Calculated properties

Q: What does r²SCAN with HSE06 band edges give for the point defect Zr(Sm) in samarium orthoborate (P1̄) (site 2i at 0.44 0.22 0.81, in the growth that favours it most)?
A: The charge-state +1 formation energy (E_F at the VB maximum) is -3.21 eV, the charge-state 0 formation energy (E_F at the VB maximum) is 1.78 eV, the charge-state -2 formation energy (E_F at the VB maximum) is 13.80 eV and the charge-state -3 formation energy (E_F at the VB maximum) is 19.83 eV.

Q: What does r²SCAN with HSE06 band edges give for the point defect Tm(Sc) in RbBaScSi₃O₉ (P2₁/c) (in the growth that favours it most)?
A: The charge-state 0 formation energy (E_F at the VB maximum) is -0.06 eV.

Task: estimate the r²SCAN with HSE06 band edges result for the point defect Hᵢ in inverse spinel magnesium orthostannate (Imma) (in the growth that favours it most) (remark: further charges may be stable).
Answer: charge-state +1 formation energy (E_F at the VB maximum) -1.96 eV and charge-state -1 formation energy (E_F at the VB maximum) 7.16 eV

Q: What does r²SCAN with HSE06 band edges give for Co on La's site in hexagonal La2O3 (P-3m1) (in the growth that favours it most)?
A: The charge-state -3 formation energy (E_F at the VB maximum) is 12.65 eV and the charge-state -4 formation energy (E_F at the VB maximum) is 17.75 eV.

Task: estimate the r²SCAN with HSE06 band edges result for Al on Ti's site in Hf3TiO8 (P-1) (in the growth that favours it most).
Answer: charge-state +1 formation energy (E_F at the VB maximum) 1.40 eV, charge-state 0 formation energy (E_F at the VB maximum) 1.98 eV and charge-state -1 formation energy (E_F at the VB maximum) 3.02 eV

Task: estimate the r²SCAN with HSE06 band edges result for N on S's site in AgCuIn2S4 (I-42m) (in the growth that favours it most) (remark: further charges may be stable).
Answer: charge-state 0 formation energy (E_F at the VB maximum) 3.33 eV and charge-state -1 formation energy (E_F at the VB maximum) 3.84 eV

Task: estimate the r²SCAN with HSE06 band edges result for the point defect Ge(As) in platinum diarsenide (Pa3̄) (in the growth that favours it most).
Answer: charge-state 0 formation energy (E_F at the VB maximum) 0.44 eV and charge-state -1 formation energy (E_F at the VB maximum) 0.44 eV

Q: What does r²SCAN+rVV10 with HSE06 band edges give for the point defect Hᵢ in arsenic(II) sulfide (Pbcn) (in the growth that favours it most)?
A: The charge-state +1 formation energy (E_F at the VB maximum) is 0.67 eV and the charge-state -1 formation energy (E_F at the VB maximum) is 2.30 eV.